Calculated properties

## indium manganese mercury fluoride (In$_2$MnHgF$_6$) (space group Fm-3m, no. 225)
MACE-MPA-0 (machine-learned potential) results
remark: without LO-TO splitting
top optical phonon: 414 cm-1

## MgNiO3 (space group Pnma)
r²SCAN+U results
remark: has imaginary modes
most imaginary phonon frequency: -45 cm-1
highest phonon frequency: 696 cm-1
highest longitudinal phonon frequency at gamma: 696 cm-1

## AuSr₃N (space group Pm-3m, No. 221)
r²SCAN+rVV10 results
permittivity at 633 nm (ε1): 0.84
permittivity at 633 nm (ε2): 3.6

## V$_2$Co intermetallic (space group I4/mcm, no. 140)
PBEsol results
lowest optical phonon at the zone centre (negative if imaginary): 163.4 cm⁻¹
resistivity from phonons at 300 K (in the basal plane): 71.52 μΩ cm
resistivity from phonons at 300 K (along c): 66.80 μΩ cm
electron-phonon coupling constant λ: 0.621
electrons' mean free path at 300 K: 1.739 nm